compound  symmetry  functional  result
tetragonal AgInSnO4  I-4  HSE06 hybrid DFT  unit cell volume (14 atoms) 261.1 Å³
monoclinic Fe4Ga5Si3  C2  MACE-MPA-0 (machine-learned potential)  unit cell volume (Z = 2) 366.7 Å³
Ba5Bi2O2  Ima2  r2SCAN meta-GGA  unit cell volume 1299 Å³; number of atoms in the cell 36
rhombohedral Cs5AuAs2  R-3m  r2SCAN meta-GGA  volume of the unit cell (hexagonal axes, Z = 3) 965.6 Å³
orthorhombic TiAu2Zn2  Cmcm  DFT (PBEsol)  conventional cell volume 310.8 Å³; number of formula units Z 4
orthorhombic NbVO5  Pmn21  DFT (PBE)  cell volume (Z = 2) 189.8 Å³; volume per atom 13.56 Å³
Rb2AuSb  Cmcm  DFT (PBE)  unit cell volume (16 atoms) 630.1 Å³; volume per atom 39.38 Å³
monoclinic SrLaN2  C2/m  r2SCAN meta-GGA  cell volume (Z = 4) 317.8 Å³
ferroelectric LiNbO3  R3c  MACE-MPA-0 (machine-learned potential)  conventional cell volume (hexagonal axes, Z = 6) 335.5 Å³
orthorhombic TaMoN2  Pmm2  DFT (PBEsol)  cell volume 41.08 Å³; number of formula units Z 1; volume per atom 10.27 Å³
trigonal InGaAlAs3  P3m1  HSE06 hybrid DFT  unit cell volume (6 atoms) 148.0 Å³; volume per atom 24.66 Å³
hexagonal Cs2Zn2AsP  P-6m2  TPSS  unit-cell volume 177.4 Å³; number of formula units Z 1
ZrSeS  P21/m  r2SCAN+rVV10  volume of the unit cell (6 atoms) 146.6 Å³
trigonal AuPd2  P-3m1  r2SCAN meta-GGA  cell volume V (3 atoms) 47.34 Å³; volume per atom 15.78 Å³
trigonal RbTlZn2P2  P-3m1  HSE06 hybrid DFT  volume of the unit cell 152.0 Å³; number of formula units Z 1
rhombohedral Ti2Pt2GeSi  R3m  DFT (PBEsol)  cell volume (hexagonal axes) 304.9 Å³; number of formula units Z 3
orthorhombic RbB2F7  Imm2  r2SCAN+rVV10  unit-cell volume (Z = 2) 322.6 Å³
WRuO4  Cmmm  PET-MAD-S 1.6 (machine-learned potential)  cell volume V 130.7 Å³; number of atoms in the cell 12
monoclinic In2AlPSb2  Cm  PET-OMat-S (machine-learned potential)  unit cell volume 367.6 Å³; number of atoms in the cell 12
TlNpTaO6  Imma  r2SCAN meta-GGA  unit cell volume 618.1 Å³; number of atoms in the cell 36
monoclinic LiLa4RhSi4  P21/m  DFT (PBE)  unit-cell volume (20 atoms) 465.8 Å³; volume per atom 23.29 Å³
orthorhombic Pt2GeSi  Pmc21  r2SCAN+SOC  unit cell volume (16 atoms) 251.5 Å³
orthorhombic La2MgO4  Cmce  r2SCAN meta-GGA  unit cell volume 384.7 Å³; number of formula units Z 4
Ga2Ge2O7  Fd-3m  DFT (PBE)  cell volume V (Z = 8) 880.2 Å³